1. Sc6PdSi2 [P-62m]: r2SCAN+SOC N(E) within ~0.2 eV of EF 1.427 states/eV per atom
2. Tl2CoBr4 [P21/m]: r2SCAN+U+rVV10 Curie-Weiss temperature θCW -9.4 K
3. Ba3GeN [Pm-3m]: PET-OMAD-S (machine-learned potential) (remark: without LO-TO splitting) ω_max(Γ) 114 cm⁻¹
4. Hf0.65Al0.35O0.73N0.73 glass: r2SCAN+rVV10 (remark: a learned potential made the glass) clamped-ion relative permittivity 5.33, total static dielectric constant 20.7
5. RhRuYP2 [I-4m2]: r²SCAN imaginary dielectric function ε2 (interband only) at 0.5 eV 24, imaginary dielectric function ε2 (interband only) at 0.75 eV 27, imaginary dielectric function ε2 (interband only) at 1 eV 26, imaginary dielectric function ε2 (interband only) at 1.25 eV 30, imaginary dielectric function ε2 (interband only) at 1.5 eV 24, imaginary dielectric function ε2 (interband only) at 2 eV 16
6. Rb3TeSe2 [P-62m]: r2SCAN+rVV10 energy above the convex hull 35 meV per atom, cohesive energy (E_coh) 2.79 eV/atom, theoretical density 3.65 g/cc, formation enthalpy with spin-orbit coupling -1.057 eV/atom
7. SrBrCl [P4/mmm], (2+2) SL: r²SCAN theoretical density 3.605 g/cc, mean distance to the closest neighbouring atom 3.107 angstrom, a-axis length 5.097 angstrom, lattice parameter c 14.39 angstrom, average bond length from Cl to its 4 closest atoms 3.070 angstrom, average bond length from Br to its 4 closest atoms 3.171 angstrom
8. Os(0001) on LiTaO3(11−20) (lithium niobate structure): r2SCAN+rVV10 equilibrium interfacial distance d0 1.78 angstrom
9. AgGeF5 [C2/c], hole carriers: r2SCAN with spin–orbit coupling (remark: The holes are so heavy that they may hop rather than move in bands, which the calculation assumes) S at carrier concentration 1e+18 cm⁻³ and T = 300 K 865 μV/K, S at carrier concentration 1e+19 cm⁻³ and T = 300 K 667 μV/K, S at carrier concentration 1e+20 cm⁻³ and T = 300 K 468 μV/K, S at carrier concentration 1e+21 cm⁻³ and T = 300 K 268 μV/K
10. Bi4Y2S9 [P-3c1]: r2SCAN+rVV10 ratio of bulk modulus to shear modulus 3.33, speed of longitudinal sound waves 4.22 km s⁻¹, shear-wave speed cs 1.95 km s⁻¹, mean sound velocity vm 2.20 km s⁻¹, Debye temp. 220 K, κph,min 0.51 W/mK
11. Sr2AgSn [P4/mmm]: r²SCAN EFG Vzz (Sn) -20.8 ×10²¹ V/m², EFG asymmetry parameter η at the Sn site 0.00
12. BiBaSe2F [P4/nmm]: HSE ion-clamped dielectric constant 12.4, RI 3.52, refractive index anisotropy (Δn) 1.648, electronic zero-frequency reflectivity R(0) 0.311, electronic contribution to the polarizability 25.3 Å³ per formula unit